Task: estimate the r2SCAN result for rhombohedral NaBa3BiO6 (R-3c, rhombohedral) (at 600 K).
Answer: ω at 50% κ_ph accumulation (100 nm grains) 50 cm^-1 and ω at 90% κ_ph accumulation (100 nm grains) 139 cm^-1

Q: What does r2SCAN+rVV10 with HSE06 band edges give for a vertical WSeTe/PtSSe heterostructure of monolayers?
A: The CBM of WSeTe relative to PtSSe is 0.623 eV.

Task: estimate the r2SCAN result for cubic Ti4Cu2N (Fd-3m, cubic).
Answer: magnetisation μ_0M 0.29 T and spin polarization P at the Fermi energy -1 %

Task: estimate the r2SCAN+rVV10 result for Rh(001) on Zr-ended CaZrO3(010) (orthorhombic perovskite structure) (remark: this method failed a lab check: a work of adhesion's change between two substrates).
Answer: work of interfacial separation per unit area 1.77 J/m², interfacial work of adhesion (bounded above by 2γ of the metal) 1.77 J/m² and wetting angle 115 degrees

Q: What does r2SCAN give for α-Pt2Si (at 600 K) (remark: metallic, and in good metals electrons carry most of the heat; by r2SCAN, their part is 170 W/(m K) at 300 K; the lattice part leaves out scattering by electrons, so may be too high)?
A: The lattice component of thermal conductivity (κ_l) is 7.7 W m⁻¹ K⁻¹, the phonon thermal conductivity of the isotopically pure crystal is 7.8 W m⁻¹ K⁻¹, the polycrystalline lattice thermal conductivity (100 nm grain size) is 6.4 W m⁻¹ K⁻¹, the lattice component of thermal diffusivity is 3.0 mm²/s, the constant-volume heat capacity is 2.62 MJ/(m³ K) and the heat-capacity-weighted anharmonic linewidth (% of frequency) is 2.7.

Q: What does r2SCAN give for orthorhombic La3Rh2Sn7 (Cmmm, orthorhombic)?
A: The volume-specific absorption cross-section σ_abs/V of a small sphere in H₂O (400–700 nm) is 15 μm²/μm³ and the volume-specific absorption cross-section σ_abs/V of a small sphere in H₂O (700–1350 nm) is 5.6 μm²/μm³.

Task: estimate the r2SCAN+rVV10 result for Sr2SnBiP (P21/m).
Answer: C11 50.3 GPa, C12 18.2 GPa, C13 25.7 GPa, C22 69.6 GPa, C23 27.9 GPa and C33 51.1 GPa

Task: estimate the r2SCAN+rVV10 result for BaCdSn2F8 (P2/m).
Answer: cell volume per atom 16.4 Å³/atom